HfZr3Zn2 in P4/mmm by r2SCAN => reflectance at 450 nm 50 %, reflectance at 550 nm 54 %, reflectance at 633 nm 59 %, reflectance at 650 nm 59 %
tetragonal Al2SiS in I-42d by r2SCAN (remark: signs depend on the cell's orientation) => piezoelectric constant e14 0.18 C/m2, piezoelectric constant e36 0.12 C/m2
monoclinic YbKSiS4 in P2_1, T/K = 600 by r2SCAN => lattice thermal conductivity κ_L 0.57 W m⁻¹ K⁻¹, κ_L (isotopically pure) 0.58 W m⁻¹ K⁻¹, phonon thermal conductivity κ_ph in grains of size 100 nm 0.50 W m⁻¹ K⁻¹, lattice thermal diffusivity (D_lat) 0.35 mm²/s, heat capacity at constant volume (C_v) 1.63 MJ/(m³ K), anharmonic phonon line width in % of frequency (heat-capacity-weighted average) 7.4
Tl2Pt2O7 in Fd-3m, electrons by r2SCAN with spin–orbit coupling (remark: The undoped crystal's own electrons and holes change the coefficient by 10 μV/K or more up to 10¹⁸ per cm³ at 900 K, and the second set's often at heavier doping and lower temperature too. Those values hang on the gap, and on giving electrons and holes the same relaxation time. r2SCAN usually makes a gap too narrow. HSE06 gives these bands a gap of 1.70 eV) => (PF/τ)_max (300 K) 2.8 ×10¹⁰ W/(m K² s), (PF/τ)_max (600 K) 7.5 ×10¹⁰ W/(m K² s), (PF/τ)_max (900 K) 13 ×10¹⁰ W/(m K² s)
InGa4Bi5 in I-4m2 by PBEsol => bulk modulus K 40 GPa
O1-NiO2 in P-3m1, T/K = 600 by r2SCAN+U+rVV10 => phonon frequency at which cumulative κ_lat reaches 50% of the total 184 cm^-1, phonon frequency at which cumulative κ_lat reaches 90% of the total 345 cm^-1
monoclinic In5Zn2Zr4 in P2/m by r2SCAN => average imaginary part of the interband relative permittivity (800–2500 nm) 33
orthorhombic Y2TeO6 in P2_12_12_1 by r2SCAN (remark: signs depend on the cell's orientation) => r63^el -0.01 pm/V, r52^el -0.01 pm/V, r41^el -0.01 pm/V